First-principles data

compound & symmetry & theory & remark & result \\
\hline
rhombohedral Mg5SeS4 & R3m, rhombohedral & HSE & - & total magnetic moment 0.00 μB per formula unit \\
monoclinic WNi6Rh2 & C2/m, monoclinic & r²SCAN & - & net magnetic moment 3.41 μB/formula unit \\
WB31N32 & C2 & r2SCAN+rVV10 & the magnetic order is undecided & net magnetic moment 0.00 μB per formula unit \\
orthorhombic NiInHfSe3 & Cmcm, orthorhombic & r²SCAN & - & magnetic moment per formula unit 0.00 μB \\